DFT results

formula; space group; functional; remark; result
Mg4HgS5; R3m; r²SCAN+SOC; -; "undoped thermopower at 900 K with ∇T along a -492 uV/K; intrinsic Seebeck coefficient along the c axis at 900 K -944 uV/K"
monoclinic BiSe₂; C2/m, no. 12; HSE06+SOC; -; "S (undoped, 300 K) -283 uV/K; S (undoped, 600 K) -122 uV/K; S (undoped, 900 K) -74 uV/K"
tetragonal InTlSe₂; -; r²SCAN+SOC; The undoped crystal's own electrons and holes change the coefficient by 10 μV/K or more up to 10¹⁸ per cm³ at 900 K, and the second set's often at heavier doping and lower temperature too. Those values hang on the gap, and on giving electrons and holes the same relaxation time. r2SCAN usually makes a gap too narrow. HSE06 gives these bands a gap of 0.89 eV; "S (undoped, 600 K) -20 uV/K; S (undoped, 900 K) -41 uV/K"
trigonal Hf₂Se₃S; P-3m1, no. 164; HSE06+SOC; -; "undoped thermopower at 600 K with ∇T along a 121 uV/K; undoped thermopower at 900 K with ∇T along a 22 uV/K; intrinsic Seebeck coefficient along the c axis at 600 K 487 uV/K; intrinsic Seebeck coefficient along the c axis at 900 K 473 uV/K"
orthorhombic InBi₂AgS₅; Cmc2₁, no. 36; r²SCAN+SOC; The undoped crystal's own electrons and holes change the coefficient by 10 μV/K or more up to 10¹⁸ per cm³ at 900 K, and the second set's often at heavier doping and lower temperature too. Those values hang on the gap, and on giving electrons and holes the same relaxation time. r2SCAN usually makes a gap too narrow. HSE06 gives these bands a gap of 1.51 eV; "S (undoped, 600 K) -214 uV/K; S (undoped, 900 K) -107 uV/K"
rhombohedral TiS₂; R-3m, no. 166; r²SCAN+SOC; The undoped crystal's own electrons and holes change the coefficient by 10 μV/K or more up to 10¹⁹ per cm³ at 300 K, up to 10²⁰ at 600 K and up to 10²⁰ at 900 K, and the second set's often at heavier doping and lower temperature too. Those values hang on the gap, and on giving electrons and holes the same relaxation time. r2SCAN usually makes a gap too narrow. HSE06 gives these bands a gap of 0.61 eV; "undoped thermopower at 300 K with ∇T along a 147 uV/K; undoped thermopower at 600 K with ∇T along a 97 uV/K; undoped thermopower at 900 K with ∇T along a 70 uV/K; intrinsic Seebeck coefficient along the c axis at 300 K -330 uV/K; intrinsic Seebeck coefficient along the c axis at 600 K -236 uV/K; intrinsic Seebeck coefficient along the c axis at 900 K 12 uV/K"
SrCa2SbN; P4/mmm; r²SCAN+SOC; The undoped crystal's own electrons and holes change the coefficient by 10 μV/K or more up to 10¹⁸ per cm³ at 600 K and up to 10¹⁹ at 900 K, and the second set's often at heavier doping and lower temperature too. Those values hang on the gap, and on giving electrons and holes the same relaxation time. r2SCAN usually makes a gap too narrow. HSE06 gives these bands a gap of 0.87 eV; "S (undoped, 300 K) -38 uV/K; S (undoped, 600 K) -55 uV/K; S (undoped, 900 K) -59 uV/K"
InGaS2; I4/mcm; HSE06+SOC; -; "undoped thermopower at 300 K with ∇T along a 104 uV/K; undoped thermopower at 600 K with ∇T along a 98 uV/K; undoped thermopower at 900 K with ∇T along a 92 uV/K; intrinsic Seebeck coefficient along the c axis at 300 K -106 uV/K; intrinsic Seebeck coefficient along the c axis at 600 K -65 uV/K; intrinsic Seebeck coefficient along the c axis at 900 K -54 uV/K"